Computed values

Formula; Space group; Functional; Result
TmB2C2; P4/mbm; r²SCAN; mean interband ε2 from 800 to 2500 nm 8.4
rhombohedral As(0001) covered by hexagonal Ti2AlC(0001); -; r2SCAN+rVV10; "work of separation 3.21 J/m²; shortest distance across 2.51 Å; contact potential 0.30 eV"